| Compound | Symmetry | Theory | Mn²⁺ emission energy (r2SCAN+U) [eV] |
|---|---|---|---|
| Sr4CaO5 | I4/m | r2SCAN+U, scaled to measurement | 1.98 |
| La2MgSiO6 | R-3 | r2SCAN+U, scaled to measurement | 1.62 |